O8 Ta2 Ti1 Zn1 in P2; r²SCAN; net magnetic moment 0.00 μB per formula unit
Nb2V4Ga3N3 in C2/c; r²SCAN; net moment per formula unit 0.00 μB
Bi1 Cu3 S4 Sn1 in P3; r2SCAN+rVV10; total spin moment 0.00 μB/formula unit
B4 Mn3 W3 in Amm2; r²SCAN; net moment 0.00 μB/formula unit
CuCo2Fe3(PO4)6 in R3; r2SCAN+U; total spin moment per formula unit 3.00 μB
F9 K3 Na1 Zn2 in P3̄m1; r²SCAN; total magnetic moment 1.00 μB per formula unit
RbTl2CeI8 in P-1; r2SCAN+rVV10; total spin moment per formula unit 0.29 μB
TaNb2VTe8 in R3m; r2SCAN+rVV10 (remark: the magnetic order is undecided); net magnetic moment 3.54 μB per formula unit
Pt6 Rh1 Ru1 in C2/m; r²SCAN; net magnetic moment 2.74 μB per formula unit
CoSbTe in P21/c; r2SCAN+rVV10; net moment 0.00 μB/formula unit
elpasolite Rb2KGaF6 in Fm-3m; r²SCAN; magnetic moment per formula unit 0.00 μB
Co1 Ga1 Mg1 in I4mm; optB88-vdW; magnetic moment 0.42 μB per formula unit
In4 La1 Mn1 in Pmma; r²SCAN; total spin moment 0.00 μB/formula unit
Cu2 S4 Sn1 Zn1 in I4̄; r²SCAN; total magnetic moment 0.00 μB/formula unit
Ga1 Nb1 O3 in Pca2₁; r²SCAN; magnetic moment 0.00 μB/formula unit
Ba5Sb3Cl in P63/mcm; PBE; magnetic moment 0.00 μB/formula unit